Task: estimate the PBEsol+D3(BJ) result for K₄Ba₄AsP₃ in P4̄3m, No. 215 (remark: doubtful: it includes the strain energy of another functional's geometry).
Answer: enthalpy of mixing ΔH_mix from the F4̄3m end members KBaP and KBaAs 1.102 meV/atom